Simulation summary

r2SCAN meta-GGA gives CoRh2SeS3 [R-3m] a volume of the conventional unit cell (hexagonal axes, Z = 6) of 690.8 Å³. r2SCAN+rVV10 predicts that VS$_2$Br$_2$ [C2/m] has a volume of the conventional unit cell of 472.8 Å³, a number of formula units Z of 4 and a volume per atom of 23.64 Å³. DFT (PBEsol) gives RuNi$_3$Al$_4$ intermetallic [Im$\bar{3}$m] a volume of the conventional unit cell of 194.1 Å³ and a number of formula units Z of 2. r2SCAN meta-GGA gives C-type scandia a volume of the conventional unit cell of 950.4 Å³ and a number of atoms in the cell of 80. r2SCAN+rVV10 gives VBSeS$_3$ [C2/m] a volume of the conventional unit cell of 452.2 Å³, a number of formula units Z of 4 and a volume per atom of 18.84 Å³. r2SCAN meta-GGA gives Pb3PdO4 [I4/mmm] a volume of the conventional unit cell (Z = 2) of 257.0 Å³. DFT-LDA predicts that RuCu intermetallic [P$\bar{6}$m2] has a volume of the conventional unit cell (2 atoms) of 24.60 Å³. r2SCAN meta-GGA gives W$_2$RhNi$_8$ intermetallic [C2/m] a volume of the conventional unit cell (Z = 2) of 255.9 Å³. r2SCAN meta-GGA gives Sc6Al2CN [Fm-3m] a volume of the conventional unit cell (40 atoms) of 705.7 Å³ and a volume per atom of 17.64 Å³. r2SCAN meta-GGA gives Sc2Al2B3N7 [Imm2] a volume of the conventional unit cell (28 atoms) of 260.4 Å³. r2SCAN meta-GGA gives LiY$_2$Mg$_{10}$Si (lithium yttrium magnesium silicide) [P4/nmm] a volume of the conventional unit cell of 640.1 Å³ and a number of formula units Z of 2. SevenNet-l3i5 (machine-learned potential) gives YLu3Cu4C4 [Pmm2] a volume of the conventional unit cell of 185.9 Å³, a number of formula units Z of 1 and a volume per atom of 15.49 Å³. DFT-LDA predicts that Cs$_2$Rb$_3$KBr$_6$ (cesium rubidium potassium bromide) [Cmmm] has a volume of the conventional unit cell of 781.9 Å³ and a number of atoms in the cell of 24. r2SCAN+rVV10+SOC gives NbVMo$_4$ intermetallic [Cmmm] a volume of the conventional unit cell (12 atoms) of 185.5 Å³. SevenNet-0 (machine-learned potential) predicts that ZnSbAsO [P4/nmm] has a volume of the conventional unit cell of 144.4 Å³, a number of formula units Z of 2 and a volume per atom of 18.04 Å³. r2SCAN+rVV10 predicts that RbIn$_2$PuI$_6$ (rubidium indium plutonium iodide) [R3] has a volume of the conventional unit cell (hexagonal axes) of 1400 Å³, a number of formula units Z of 3 and a volume per atom of 46.65 Å³.